At the r²SCAN level, TaPt intermetallic [Pmma] shows a sizes of spin moments (with spin-orbit coupling, Ta) of 0.21 μB. At the r²SCAN level, Ta3Fe [P21/m] shows a sizes of spin moments (with spin-orbit coupling, Fe) of 0.58 μB and a net spin moment (with spin-orbit coupling) of 0.27 μB per formula unit. At the r2SCAN+rVV10 level, Cs2NpO2Se2 [C2/m] shows a sizes of spin moments (with spin-orbit coupling, Np) of 0.88 μB. At the r2SCAN+rVV10 level, the rubidium scandium plutonium sulfide Rb2ScPuS4 [P2/m] shows a sizes of spin moments (with spin-orbit coupling, Pu) of 4.51 μB. According to r2SCAN+rVV10, the radium silver chloride Ra2AgCl6 [P21/c] has a sizes of spin moments (with spin-orbit coupling, Ag) of 0.38 μB and a net spin moment (with spin-orbit coupling) of 1.00 μB per formula unit. According to r²SCAN, the cesium neptunium fluoride Cs5Np2F12 [C2/m] has a sizes of spin moments (with spin-orbit coupling, Np) of 2.90 μB and a net spin moment (with spin-orbit coupling) of 6.74 μB per formula unit. At the r²SCAN level, Gd3SbO7 [Cmcm] shows a sizes of spin moments (with spin-orbit coupling, Gd) of 6.81 μB. At the r²SCAN level, the zirconium iron antimonide Zr5Fe2Sb [I4/mcm] shows a sizes of spin moments (with spin-orbit coupling, Fe) of 2.34 μB. At the r2SCAN+U level, Bi2InCrO6 [P21/c] shows a sizes of spin moments (with spin-orbit coupling, Cr) of 2.45 μB and a net spin moment (with spin-orbit coupling) of 2.99 μB per formula unit. At the r2SCAN+U+rVV10 level, Tl2CuCrBr6 [Fm-3m] shows a sizes of spin moments (with spin-orbit coupling, Cr) of 3.10 μB. According to r²SCAN, the lithium protactinium vanadium sulfide LiPaVS4 [Imma] has a sizes of spin moments (with spin-orbit coupling, V) of 2.17 μB. At the r²SCAN level, FeNi4Pt4 intermetallic [I4/mmm] shows a sizes of spin moments (with spin-orbit coupling, Fe) of 3.34 μB, a sizes of spin moments (with spin-orbit coupling, Ni) of 0.93 μB, a sizes of spin moments (with spin-orbit coupling, Pt) of 0.36 μB and a net spin moment (with spin-orbit coupling) of 8.09 μB per formula unit. At the r2SCAN+U level, CeCmV2O8 [I-4m2] shows a sizes of spin moments (with spin-orbit coupling, Ce) of 0.91 μB, a sizes of spin moments (with spin-orbit coupling, Cm) of 6.28 μB and a net spin moment (with spin-orbit coupling) of 7.82 μB per formula unit. At the r²SCAN level, the rubidium actinium plutonium oxide Rb3Ac3PuO8 [R-3m] shows a sizes of spin moments (with spin-orbit coupling, Pu) of 3.40 μB and a net spin moment (with spin-orbit coupling) of 3.83 μB per formula unit. According to r2SCAN+rVV10, the potassium lithium plutonium bromide K2LiPuBr6 [P21/c] has a sizes of spin moments (with spin-orbit coupling, Pu) of 4.63 μB and a net spin moment (with spin-orbit coupling) of 4.85 μB per formula unit. According to r2SCAN+U, SrCmVO4 [Aem2] has a sizes of spin moments (with spin-orbit coupling, Cm) of 6.13 μB, a sizes of spin moments (with spin-orbit coupling, V) of 1.46 μB and a net spin moment (with spin-orbit coupling) of 4.83 μB per formula unit. According to r²SCAN, LuPu2O6 [Immm] has a sizes of spin moments (with spin-orbit coupling, Pu) of 3.14 μB and a net spin moment (with spin-orbit coupling) of 6.70 μB per formula unit. According to r2SCAN+rVV10, NaPaNpSe4 [Imma] has a sizes of spin moments (with spin-orbit coupling, Pa) of 0.92 μB, a sizes of spin moments (with spin-orbit coupling, Np) of 3.57 μB and a net spin moment (with spin-orbit coupling) of 4.81 μB per formula unit. According to r²SCAN, the magnesium ruthenium iridium boride Mg2RuIr5B2 [P4/mbm] has a sizes of spin moments (with spin-orbit coupling, Ru) of 1.40 μB. According to r²SCAN, La2CoSn2 intermetallic [C2/m] has a sizes of spin moments (with spin-orbit coupling, Co) of 1.73 μB. At the r²SCAN level, Gd3YC2Te2 [P3m1] shows a sizes of spin moments (with spin-orbit coupling, Gd) of 6.95 μB and a net spin moment (with spin-orbit coupling) of 6.99 μB per formula unit. According to r²SCAN, UPt5 [F-43m] has a sizes of spin moments (with spin-orbit coupling, U) of 1.43 μB. According to r²SCAN, MnPt12Zn3 intermetallic [P4/mmm] has a sizes of spin moments (with spin-orbit coupling, Mn) of 4.01 μB and a net spin moment (with spin-orbit coupling) of 4.13 μB per formula unit. According to r²SCAN, the ytterbium ruthenium oxide Yb5Ru2O12 [C2/m] has a sizes of spin moments (with spin-orbit coupling, Yb) of 0.83 μB, a sizes of spin moments (with spin-orbit coupling, Ru) of 1.31 μB and a net spin moment (with spin-orbit coupling) of 0.40 μB per formula unit.